First-principles data

r2SCAN meta-GGA predicts that the Ti4NiPd(001) surface (space group P4/mmm) (a half layer of Pd termination above Ti) has a surface energy of 1.93 J/m².

r2SCAN meta-GGA gives HfTa2Fe9 (space group R-3m) a shear modulus of 102 GPa, a Young's modulus of 259 GPa, a Poisson ratio of 0.26, a density of 10.8 g/cm³, a hydrostatic bulk modulus of 182 GPa and a universal anisotropy index of 0.12.

r2SCAN+rVV10 predicts that PtP2O6F2 (space group P-3) has an energy above hull of 0.0 meV/atom, a cohesive energy of 4.92 eV/atom, a density of 4.80 g/cm³ and a formation energy with spin-orbit coupling of -2.010 eV/atom.

r2SCAN meta-GGA gives Cd2Ge2AsP3 (space group C2) a Frohlich binding (hole) of 5 meV and a Frohlich binding (electron) of 3 meV.